With r2SCAN meta-GGA, we obtain for MgCdHg3Te5 in R3m, No. 160 a lowest optical phonon frequency at Γ (imaginary shown as negative) of 16.13 1/cm.